Calculated properties

- kotulskite (palladium monotelluride) (space group P6<sub>3</sub>/mmc): DFT (PBE) volume of the conventional unit cell 90.22 Å³, number of formula units Z 2, volume per atom 22.56 Å³
- scheelite-type calcium molybdenum oxide: PBE+U volume of the conventional unit cell 323.3 Å³, number of formula units Z 4
- HfZr<sub>2</sub>NbO<sub>8</sub> (space group Pmm2): MACE-MPA-0 (machine-learned potential) volume of the conventional unit cell 136.8 Å³, number of atoms in the cell 12
- germanium monophosphide (GeP) (space group Fm-3m): r2SCAN+rVV10 volume of the conventional unit cell (Z = 4) 135.3 Å³, volume per atom 16.91 Å³
- TeF6 (space group R-3): optB86b-vdW volume of the conventional unit cell (hexagonal axes, Z = 3) 313.7 Å³
- Ac<sub>4</sub>Co<sub>3</sub>WO<sub>12</sub> (space group P2<sub>1</sub>/c): r2SCAN+U volume of the conventional unit cell (40 atoms) 537.6 Å³
- Li<sub>2</sub>AuGa (space group F-43m): DFT (r2SCAN) volume of the conventional unit cell 234.2 Å³, number of atoms in the cell 16
- tricalcium dinitride (Ca<sub>3</sub>N<sub>2</sub>) (space group R32): DFT (r2SCAN) volume of the conventional unit cell (hexagonal axes, 15 atoms) 272.9 Å³
- ZnGa<sub>10</sub>O<sub>16</sub> (space group R3m): DFT (r2SCAN) volume of the conventional unit cell (hexagonal axes, 81 atoms) 844.8 Å³
- Ga3Sb2P (space group Imm2): DFT (r2SCAN) volume of the conventional unit cell (Z = 2) 308.1 Å³
- dinickel germanide (Ni<sub>2</sub>Ge) (space group P4/nmm): DFT (r2SCAN) volume of the conventional unit cell (6 atoms) 72.60 Å³
- Mo<sub>2</sub>S<sub>3</sub>Se (space group P3m1): r2SCAN+rVV10 volume of the conventional unit cell 112.0 Å³, number of formula units Z 1
- Ba<sub>2</sub>ZrGeO<sub>6</sub> (space group P4/mmm): DFT (PBEsol) volume of the conventional unit cell (10 atoms) 133.2 Å³
- LiCNS (space group Pnma): PET-OMat-S (machine-learned potential) volume of the conventional unit cell 250.2 Å³, number of formula units Z 4
- NaCaGa3P4 (space group Pmm2): DFT (r2SCAN) volume of the conventional unit cell (Z = 1) 185.4 Å³
- Cu<sub>2</sub>AlBS<sub>4</sub> (space group Pmn2<sub>1</sub>): DFT (PBE) volume of the conventional unit cell 263.2 Å³, number of atoms in the cell 16
- Hg<sub>4</sub>Zn<sub>4</sub>S<sub>7</sub>Se (space group P3m1): rev-vdW-DF2 volume of the conventional unit cell 374.0 Å³, number of formula units Z 1
- ZrCu<sub>2</sub>Ga (space group P6<sub>3</sub>/mmc): DFT (PBEsol) volume of the conventional unit cell 119.1 Å³, number of atoms in the cell 8
- Fe2GeSi (space group Pmn21): DFT (PBEsol) volume of the conventional unit cell 99.43 Å³, number of atoms in the cell 8
- Cu<sub>2</sub>CdSnTe<sub>4</sub> (space group Aem2): PET-MAD-S 1.6 (machine-learned potential) volume of the conventional unit cell (Z = 4) 974.4 Å³
- Ta2VO6 (space group P42/mnm): DFT (r2SCAN) volume of the conventional unit cell 207.4 Å³, number of formula units Z 2, volume per atom 11.52 Å³
- BaPuO<sub>4</sub>(OH)·H<sub>2</sub>O (space group P-1): DFT (r2SCAN) volume of the conventional unit cell (22 atoms) 284.9 Å³
- TaCoRu (space group P6<sub>3</sub>/mmc): MACE-MPA-0 (machine-learned potential) volume of the conventional unit cell (6 atoms) 84.41 Å³, volume per atom 14.07 Å³
- Cu3Sc3SiSe8 (space group P-4): DFT (r2SCAN) volume of the conventional unit cell 370.0 Å³, number of atoms in the cell 15